With r2SCAN + spin-orbit coupling, we obtain for K3MnCrO8 (space group R3m) (remark: The undoped crystal's own electrons and holes change the coefficient by 10 μV/K or more up to 10¹⁹ per cm³ at 900 K, and the second set's often at heavier doping and lower temperature too. Those values hang on the gap, and on giving electrons and holes the same relaxation time. r2SCAN usually makes a gap too narrow. HSE06 gives these bands a gap of 2.05 eV) a conductivity-to-relaxation-time ratio (undoped, a direction, 600 K) of 0.00059 ×10¹⁸ per Ω m s, a conductivity-to-relaxation-time ratio (undoped, a direction, 900 K) of 0.021 ×10¹⁸ per Ω m s, a conductivity-to-relaxation-time ratio (undoped, c direction, 600 K) of 5.5e-05 ×10¹⁸ per Ω m s and a conductivity-to-relaxation-time ratio (undoped, c direction, 900 K) of 0.0022 ×10¹⁸ per Ω m s.

With r²SCAN, we obtain for CsPdCl3 (space group C2/m) (remark: without LO-TO splitting) a highest optical phonon frequency at Γ of 345 1/cm.

Calculations on Ba2ZnO3(001) [C2/c] on a SrTiO3(100) [Pm-3m] substrate with r2SCAN+rVV10 with HSE06 band edges yield a valence-band offset (Ba2ZnO3 minus SrTiO3) of -0.44 eV and a conduction-band offset (Ba2ZnO3 minus SrTiO3) of 0.70 eV.

With r²SCAN, we obtain for Rh6PdPt5 (space group Immm) a μ_0M_s of 0.14 T and a spin polarization at E_F of 5 %.